Computed values

Crystal; Symmetry; System; Theory; Remark; Result
orthorhombic ordered Ba0.5Ca0.5O; Pnma; T = 300 K; r2SCAN; -; "phonon thermal conductivity in the a direction inside one 100 nm grain 2.2 W/mK; phonon thermal conductivity in the b direction inside one 100 nm grain 3.8 W/mK; intragrain lattice thermal conductivity along c for a grain size of 100 nm 2.1 W/mK"
orthorhombic ScYS3; Pnma; T = 300 K; r2SCAN; -; "phonon thermal conductivity in the a direction inside one 100 nm grain 2.0 W/mK; phonon thermal conductivity in the b direction inside one 100 nm grain 1.8 W/mK; intragrain lattice thermal conductivity along c for a grain size of 100 nm 1.6 W/mK"
tetragonal RuGaSbO6; P42nm; T = 600 K; r2SCAN; -; "phonon thermal conductivity in the a direction inside one 100 nm grain 8.1 W/mK; phonon thermal conductivity in the b direction inside one 100 nm grain 8.1 W/mK; intragrain lattice thermal conductivity along c for a grain size of 100 nm 10 W/mK"
Li5GaO4; Pbca; at 300 K; r2SCAN; -; "phonon thermal conductivity in the a direction inside one 100 nm grain 4.3 W/mK; phonon thermal conductivity in the b direction inside one 100 nm grain 4.1 W/mK; intragrain lattice thermal conductivity along c for a grain size of 100 nm 3.9 W/mK"
NdCrO3; Pnma; at 300 K; r2SCAN+U; -; "phonon thermal conductivity in the a direction inside one 100 nm grain 4.3 W/mK; phonon thermal conductivity in the b direction inside one 100 nm grain 4.7 W/mK; intragrain lattice thermal conductivity along c for a grain size of 100 nm 4.6 W/mK"
orthorhombic rhodium vanadate; Cmcm; T = 300 K; r2SCAN; -; "phonon thermal conductivity in the a direction inside one 100 nm grain 13 W/mK; phonon thermal conductivity in the b direction inside one 100 nm grain 12 W/mK; intragrain lattice thermal conductivity along c for a grain size of 100 nm 20 W/mK"
monoclinic Al3AsSe3; Cm; T = 600 K; r2SCAN+rVV10; -; "phonon thermal conductivity in the a direction inside one 100 nm grain 2.6 W/mK; phonon thermal conductivity in the b direction inside one 100 nm grain 5.5 W/mK; intragrain lattice thermal conductivity along c for a grain size of 100 nm 2.5 W/mK"
rhombohedral GaAuS2; R-3m; T = 600 K; r2SCAN; -; "phonon thermal conductivity in the a direction inside one 100 nm grain 1.9 W/mK; phonon thermal conductivity in the b direction inside one 100 nm grain 1.9 W/mK; intragrain lattice thermal conductivity along c for a grain size of 100 nm 3.5 W/mK"
tetragonal TaCu2AgSe4; P-42m; T = 600 K; r2SCAN+rVV10; -; "phonon thermal conductivity in the a direction inside one 100 nm grain 1.3 W/mK; phonon thermal conductivity in the b direction inside one 100 nm grain 1.3 W/mK; intragrain lattice thermal conductivity along c for a grain size of 100 nm 0.85 W/mK"
trigonal HfSrTeO6; P-31c; T = 600 K; r2SCAN; -; "phonon thermal conductivity in the a direction inside one 100 nm grain 2.8 W/mK; phonon thermal conductivity in the b direction inside one 100 nm grain 2.8 W/mK; intragrain lattice thermal conductivity along c for a grain size of 100 nm 1.4 W/mK"
hexagonal AlNiDy3S7; P63; T = 600 K; r2SCAN; -; "phonon thermal conductivity in the a direction inside one 100 nm grain 0.73 W/mK; phonon thermal conductivity in the b direction inside one 100 nm grain 0.73 W/mK; intragrain lattice thermal conductivity along c for a grain size of 100 nm 1.0 W/mK"
rhombohedral GdKS2; R-3m; T = 300 K; r2SCAN+rVV10; -; "phonon thermal conductivity in the a direction inside one 100 nm grain 4.5 W/mK; phonon thermal conductivity in the b direction inside one 100 nm grain 4.5 W/mK; intragrain lattice thermal conductivity along c for a grain size of 100 nm 1.6 W/mK"
wolframite-type zinc molybdate; -; T = 600 K; r2SCAN; -; "phonon thermal conductivity in the a direction inside one 100 nm grain 2.1 W/mK; phonon thermal conductivity in the b direction inside one 100 nm grain 1.2 W/mK; intragrain lattice thermal conductivity along c for a grain size of 100 nm 2.8 W/mK"
rhombohedral P2TeSe6; R3; T = 300 K; r2SCAN+rVV10; -; "phonon thermal conductivity in the a direction inside one 100 nm grain 1.0 W/mK; phonon thermal conductivity in the b direction inside one 100 nm grain 1.0 W/mK; intragrain lattice thermal conductivity along c for a grain size of 100 nm 0.40 W/mK"
orthorhombic CrScMgS4; Imma; T = 300 K; r2SCAN; -; "phonon thermal conductivity in the a direction inside one 100 nm grain 6.3 W/mK; phonon thermal conductivity in the b direction inside one 100 nm grain 6.2 W/mK; intragrain lattice thermal conductivity along c for a grain size of 100 nm 5.4 W/mK"
rhombohedral ErNaO2; R-3m; T = 300 K; r2SCAN; -; "phonon thermal conductivity in the a direction inside one 100 nm grain 8.9 W/mK; phonon thermal conductivity in the b direction inside one 100 nm grain 8.9 W/mK; intragrain lattice thermal conductivity along c for a grain size of 100 nm 2.6 W/mK"
tetragonal CrCuTeO6; P42nm; T = 600 K; r2SCAN; -; "phonon thermal conductivity in the a direction inside one 100 nm grain 4.5 W/mK; phonon thermal conductivity in the b direction inside one 100 nm grain 4.5 W/mK; intragrain lattice thermal conductivity along c for a grain size of 100 nm 4.8 W/mK"
monoclinic BiYCaSe4; P2/m; T = 600 K; r2SCAN+rVV10; -; "phonon thermal conductivity in the a direction inside one 100 nm grain 1.3 W/mK; phonon thermal conductivity in the b direction inside one 100 nm grain 1.8 W/mK; intragrain lattice thermal conductivity along c for a grain size of 100 nm 1.0 W/mK"
Sr2SnO2S2; C2/m; at 300 K; r2SCAN; -; "phonon thermal conductivity in the a direction inside one 100 nm grain 2.4 W/mK; phonon thermal conductivity in the b direction inside one 100 nm grain 3.3 W/mK; intragrain lattice thermal conductivity along c for a grain size of 100 nm 1.9 W/mK"
orthorhombic AuRbO2; Cmcm; T = 300 K; r2SCAN; -; "phonon thermal conductivity in the a direction inside one 100 nm grain 0.63 W/mK; phonon thermal conductivity in the b direction inside one 100 nm grain 1.2 W/mK; intragrain lattice thermal conductivity along c for a grain size of 100 nm 9.7 W/mK"
rhombohedral Nb4Ti2Ba7O21; R-3m; T = 300 K; r2SCAN; -; "phonon thermal conductivity in the a direction inside one 100 nm grain 2.8 W/mK; phonon thermal conductivity in the b direction inside one 100 nm grain 2.8 W/mK; intragrain lattice thermal conductivity along c for a grain size of 100 nm 1.8 W/mK"
rhombohedral AlCmO3; R-3c; T = 300 K; r2SCAN; -; "phonon thermal conductivity in the a direction inside one 100 nm grain 4.7 W/mK; phonon thermal conductivity in the b direction inside one 100 nm grain 4.7 W/mK; intragrain lattice thermal conductivity along c for a grain size of 100 nm 7.0 W/mK"
trigonal PdRb2C2; P-3m1; T = 300 K; r2SCAN; -; "phonon thermal conductivity in the a direction inside one 100 nm grain 1.4 W/mK; phonon thermal conductivity in the b direction inside one 100 nm grain 1.4 W/mK"
CuMnAsS4; Imma; at 300 K; r2SCAN; "metallic, and in good metals electrons carry most of the heat; the lattice part leaves out scattering by electrons, so may be too high"; "phonon thermal conductivity in the a direction inside one 100 nm grain 2.5 W/mK; phonon thermal conductivity in the b direction inside one 100 nm grain 1.9 W/mK; intragrain lattice thermal conductivity along c for a grain size of 100 nm 2.1 W/mK"